WAl2Mo2C5 [R3m]
functional: PET-OMAD-S (machine-learned potential)
cell volume (hexagonal axes): 299.6 Å³
number of atoms in the cell: 30
volume per atom: 9.985 Å³

LaNi12B6 [Cmc21]
functional: PBEsol
unit cell volume: 762.3 Å³
number of atoms in the cell: 76

hexagonal WPt2 [P6/mmm, no. 191]
functional: PET-OMat-S (machine-learned potential)
volume of the unit cell: 46.93 Å³
number of formula units Z: 1

B2 ErAu
functional: vdW-DF3-opt2
unit cell volume (Z = 1): 43.96 Å³
volume per atom: 21.98 Å³

cubic RuRhAgAl [F-43m, no. 216]
functional: PBEsol
cell volume: 228.7 Å³
number of atoms in the cell: 16
volume per atom: 14.29 Å³

rhombohedral Cu2Sc3GaO8 [R-3m, no. 166]
functional: r²SCAN
volume of the unit cell (hexagonal axes, 42 atoms): 482.5 Å³

LaGa2 [P6/mmm]
functional: revPBE+D3(BJ)
unit-cell volume (Z = 1): 69.31 Å³

MnSi3C2N2 [P-4m2]
functional: r²SCAN
unit cell volume: 83.04 Å³
number of atoms in the cell: 8

VTi3Si8 [Amm2]
functional: PBEsol
cell volume V: 328.2 Å³
number of atoms in the cell: 24

Ca2MnWO6 [P21/c]
functional: HSE06
unit cell volume (20 atoms): 240.4 Å³
volume per atom: 12.02 Å³

Bi4O5Se [P2/c]
functional: r2SCAN+D4
unit cell volume (Z = 2): 354.2 Å³

MgBiSeS [R3m]
functional: mBEEF
unit-cell volume (hexagonal axes): 276.8 Å³
number of formula units Z: 3
volume per atom: 23.06 Å³

tetragonal Al4GaAs5 [I-4, no. 82]
functional: PBEsol+D3
unit cell volume (20 atoms): 458.0 Å³

orthorhombic CsGdZnTe3 [Cmcm, no. 63]
functional: r2SCAN0
volume of the conventional unit cell: 897.4 Å³
number of atoms in the cell: 24

trigonal BaMgAu2Ga2 [P-3m1, no. 164]
functional: r²SCAN
cell volume: 137.3 Å³
number of formula units Z: 1

cubic NbMn2Al [Fm-3m, no. 225]
functional: SevenNet-l3i5 (machine-learned potential)
conventional cell volume: 217.3 Å³
number of atoms in the cell: 16

orthorhombic Sr2Pt8P [Amm2, no. 38]
functional: r²SCAN
conventional cell volume: 409.6 Å³
number of atoms in the cell: 22

Li2LaCeO2Se2 [P4mm]
functional: r²SCAN
cell volume: 150.2 Å³
number of atoms in the cell: 8

monoclinic LiGdW2O8 [P2/c, no. 13]
functional: r2SCAN+U
unit cell volume (Z = 2): 281.8 Å³

tetragonal MgNi2B2 [I4/mmm, no. 139]
functional: r2SCAN+rVV10
unit cell volume: 97.29 Å³
number of atoms in the cell: 10

Ca2SeTe [R-3m]
functional: r²SCAN
volume of the unit cell (hexagonal axes): 350.2 Å³
number of formula units Z: 3
volume per atom: 29.19 Å³

monoclinic Cu2HgSiSeSTe2 [Cm, no. 8]
functional: AM05
volume of the conventional unit cell: 390.9 Å³
number of formula units Z: 2

orthorhombic HCl [Cmc21, no. 36]
functional: rev-vdW-DF2
remark: doubtful
volume of the conventional unit cell (Z = 4): 149.8 Å³

ZrCoNiAl [F-43m]
functional: r²SCAN
volume of the unit cell: 227.4 Å³
number of atoms in the cell: 16